Calculations on a neutral tin vacancy (VSn) in Cu2SnS2Se (Cm, monoclinic) (calculated in a cell of 36 atoms) with HSE yield a calculated maximum gap around the Fermi energy of 0.468 eV and a calculated energy gap between occupied and unoccupied states of 0.000 eV.
Calculations on neutral interstitial hafnium (Hf_i) in Hf2ZrTiO8 (P-42m, tetragonal) (calculated in a cell of 24 atoms) with HSE yield a calculated maximum gap around the Fermi energy of 3.112 eV and a calculated energy gap between occupied and unoccupied states of 1.090 eV.